{"compound": "WK2Se4", "space_group": "Pnma, No. 62", "method": "r²SCAN+rVV10 shifted to the HSE06 gap", "n (E ∥ a, λ = 589 nm)": 2.84, "index of refraction along b at a wavelength of 589 nm": 3.27, "n (E ∥ c, λ = 589 nm)": 3.14}
{"compound": "KUBS4", "space_group": "P21/m", "method": "r²SCAN shifted to the HSE06 gap", "principal refractive index at 589 nm (axis nearly normal to the ab plane)": 2.34, "index of refraction along b at a wavelength of 589 nm": 2.62, "refractive index for 589 nm light polarised at an angle of 4° to the a-axis": 2.68}
{"compound": "Hf2UBa3O9", "space_group": "P-3m1, No. 164", "method": "r²SCAN+U shifted to the HSE06 gap", "real part of the refractive index at 589 nm with the electric field perpendicular to c": 2.17, "n (E ∥ c, λ = 589 nm)": 2.11}
{"compound": "UAg2KCl8", "space_group": "P-1, No. 2", "method": "r²SCAN+U shifted to the HSE06 gap", "refractive index for 589 nm light polarised at an angle of 50° to the a-axis": 1.84, "index of refraction at 20° to the b-axis for a wavelength of 589 nm": 1.84, "refractive index for 589 nm light polarised at an angle of 41° to the a-axis": 1.98}